Simulation summary

| formula | space group | theory | result |
|---|---|---|---|
| orthorhombic ordered LaGa2.5Al0.5 | Amm2 | r²SCAN | E above hull 45 meV atom⁻¹; cohesive energy (E_coh) 3.84 eV atom⁻¹; Fermi-level density of states 0.30 per eV per atom; unrenormalised electronic heat capacity coefficient 2.84 mJ/(mol K²); calculated density 6.24 g/cm³ |
| monoclinic AlZn6AuBa2 | C2/m | r²SCAN | E above hull 103 meV atom⁻¹; cohesive energy (E_coh) 2.27 eV atom⁻¹; Fermi-level density of states 0.41 per eV per atom; unrenormalised electronic heat capacity coefficient 9.7 mJ/(mol K²); calculated density 6.44 g/cm³; formation energy E_f calculated with spin–orbit coupling (SOC) -0.288 eV atom⁻¹ |
| Ni2GaAl3 | P-4m2 | r²SCAN | E above hull 110 meV atom⁻¹; cohesive energy (E_coh) 4.24 eV atom⁻¹; Fermi-level density of states 0.41 per eV per atom; unrenormalised electronic heat capacity coefficient 5.76 mJ/(mol K²); calculated density 4.99 g/cm³ |
| tetragonal ZnIr4Ca2Ge3 | P-4m2 | r²SCAN | E above hull 0.0 meV atom⁻¹; cohesive energy (E_coh) 5.25 eV atom⁻¹; Fermi-level density of states 0.33 per eV per atom; unrenormalised electronic heat capacity coefficient 7.8 mJ/(mol K²); calculated density 10.54 g/cm³; formation energy E_f calculated with spin–orbit coupling (SOC) -0.646 eV atom⁻¹ |
| tetragonal Pd8V | I4/mmm | r²SCAN | E above hull 0.0 meV atom⁻¹; cohesive energy (E_coh) 4.34 eV atom⁻¹; Fermi-level density of states 1.02 per eV per atom; unrenormalised electronic heat capacity coefficient 21.60 mJ/(mol K²); calculated density 11.36 g/cm³ |
| Ho5In3 | P63/mcm | r²SCAN | E above hull 24 meV atom⁻¹; Fermi-level density of states 1.15 per eV per atom; unrenormalised electronic heat capacity coefficient 21.76 mJ/(mol K²); calculated density 8.53 g/cm³ |
| tetragonal Ga4Zn3PdLa2 | P-4m2 | r²SCAN | E above hull 32 meV atom⁻¹; cohesive energy (E_coh) 3.41 eV atom⁻¹; Fermi-level density of states 0.38 per eV per atom; unrenormalised electronic heat capacity coefficient 9.0 mJ/(mol K²); calculated density 7.30 g/cm³ |
| La2Au4Zn3Ga | P-4m2 | r²SCAN | E above hull 11 meV atom⁻¹; cohesive energy (E_coh) 3.53 eV atom⁻¹; Fermi-level density of states 0.62 per eV per atom; unrenormalised electronic heat capacity coefficient 14.6 mJ/(mol K²); calculated density 10.67 g/cm³; formation energy E_f calculated with spin–orbit coupling (SOC) -0.671 eV atom⁻¹ |
| tetragonal GaRu5Nb2B2 | P4/mbm | r²SCAN | E above hull 0.0 meV atom⁻¹; cohesive energy (E_coh) 6.51 eV atom⁻¹; Fermi-level density of states 0.43 per eV per atom; unrenormalised electronic heat capacity coefficient 10.1 mJ/(mol K²); calculated density 10.18 g/cm³ |
| tetragonal Ti2Sb | P4/nmm | r²SCAN | E above hull 17 meV atom⁻¹; cohesive energy (E_coh) 4.51 eV atom⁻¹; Fermi-level density of states 0.75 per eV per atom; unrenormalised electronic heat capacity coefficient 5.28 mJ/(mol K²); calculated density 6.30 g/cm³; formation energy E_f calculated with spin–orbit coupling (SOC) -0.533 eV atom⁻¹ |
| cubic AmNiEuSbO6 | F-43m | r2SCAN+U | E above hull 145 meV atom⁻¹; Fermi-level density of states 0.81 per eV per atom; unrenormalised electronic heat capacity coefficient 19.1 mJ/(mol K²); calculated density 9.01 g/cm³; formation energy E_f calculated with spin–orbit coupling (SOC) -2.329 eV atom⁻¹ |
| orthorhombic Ir3TaZr2 | Immm | r²SCAN | E above hull 0.0 meV atom⁻¹; cohesive energy (E_coh) 7.67 eV atom⁻¹; Fermi-level density of states 0.32 per eV per atom; unrenormalised electronic heat capacity coefficient 4.50 mJ/(mol K²); calculated density 14.57 g/cm³; formation energy E_f calculated with spin–orbit coupling (SOC) -0.882 eV atom⁻¹ |
| La2CuZn3 | Fmmm | r²SCAN | E above hull 31 meV atom⁻¹; cohesive energy (E_coh) 3.01 eV atom⁻¹; Fermi-level density of states 0.72 per eV per atom; unrenormalised electronic heat capacity coefficient 10.20 mJ/(mol K²); calculated density 6.73 g/cm³ |
| rhombohedral PaNaSe2 | R-3m | r2SCAN+rVV10 | E above hull 32 meV atom⁻¹; cohesive energy (E_coh) 4.84 eV atom⁻¹; Fermi-level density of states 0.41 per eV per atom; unrenormalised electronic heat capacity coefficient 3.92 mJ/(mol K²); calculated density 6.74 g/cm³; formation energy E_f calculated with spin–orbit coupling (SOC) -1.489 eV atom⁻¹ |
| cubic Co6Hf3Si2 | Im-3m | r²SCAN | E above hull 52 meV atom⁻¹; cohesive energy (E_coh) 5.66 eV atom⁻¹; Fermi-level density of states 0.70 per eV per atom; unrenormalised electronic heat capacity coefficient 18.0 mJ/(mol K²); calculated density 10.73 g/cm³; formation energy E_f calculated with spin–orbit coupling (SOC) -0.505 eV atom⁻¹ |
| rhombohedral Zr2ScMnS6 | R3 | r²SCAN | E above hull 83 meV atom⁻¹; cohesive energy (E_coh) 5.34 eV atom⁻¹; Fermi-level density of states 0.29 per eV per atom; unrenormalised electronic heat capacity coefficient 7.0 mJ/(mol K²); calculated density 3.76 g/cm³ |
| cubic SnZr7 | Fm-3m | r²SCAN | E above hull 64 meV atom⁻¹; cohesive energy (E_coh) 5.53 eV atom⁻¹; Fermi-level density of states 1.29 per eV per atom; unrenormalised electronic heat capacity coefficient 24.32 mJ/(mol K²); calculated density 6.90 g/cm³; formation energy E_f calculated with spin–orbit coupling (SOC) -0.148 eV atom⁻¹ |
| tetragonal Pt3Tc | I4/mmm | r²SCAN | E above hull 54 meV atom⁻¹; cohesive energy (E_coh) 5.95 eV atom⁻¹; Fermi-level density of states 0.57 per eV per atom; unrenormalised electronic heat capacity coefficient 5.36 mJ/(mol K²); calculated density 18.92 g/cm³; formation energy E_f calculated with spin–orbit coupling (SOC) -0.109 eV atom⁻¹ |
| orthorhombic Ga3Rh4Y2 | Cmce | r²SCAN | E above hull 0.0 meV atom⁻¹; cohesive energy (E_coh) 5.19 eV atom⁻¹; Fermi-level density of states 0.33 per eV per atom; unrenormalised electronic heat capacity coefficient 6.93 mJ/(mol K²); calculated density 8.69 g/cm³ |
| cubic PtMgBa2O6 | Fm-3m | r²SCAN | E above hull 0.0 meV atom⁻¹; cohesive energy (E_coh) 4.95 eV atom⁻¹; Fermi-level density of states 0.29 per eV per atom; unrenormalised electronic heat capacity coefficient 6.7 mJ/(mol K²); calculated density 7.40 g/cm³; formation energy E_f calculated with spin–orbit coupling (SOC) -2.119 eV atom⁻¹ |
| orthorhombic In2ZnSr | Cmcm | r²SCAN | E above hull 91 meV atom⁻¹; cohesive energy (E_coh) 2.42 eV atom⁻¹; Fermi-level density of states 0.32 per eV per atom; unrenormalised electronic heat capacity coefficient 3.00 mJ/(mol K²); calculated density 6.11 g/cm³ |
| monoclinic Ir5Mn | Cm | r²SCAN | E above hull 60 meV atom⁻¹; cohesive energy (E_coh) 6.60 eV atom⁻¹; Fermi-level density of states 0.95 per eV per atom; unrenormalised electronic heat capacity coefficient 13.44 mJ/(mol K²); calculated density 19.94 g/cm³; formation energy E_f calculated with spin–orbit coupling (SOC) -0.123 eV atom⁻¹ |
| tetragonal InCu3La2Ge4 | P-4m2 | r²SCAN | E above hull 41 meV atom⁻¹; cohesive energy (E_coh) 4.28 eV atom⁻¹; Fermi-level density of states 0.16 per eV per atom; unrenormalised electronic heat capacity coefficient 3.7 mJ/(mol K²); calculated density 7.47 g/cm³ |
| monoclinic Ga2Ni4Sc3 | C2/m | r²SCAN | E above hull 73 meV atom⁻¹; cohesive energy (E_coh) 4.60 eV atom⁻¹; Fermi-level density of states 0.59 per eV per atom; unrenormalised electronic heat capacity coefficient 12.42 mJ/(mol K²); calculated density 6.11 g/cm³ |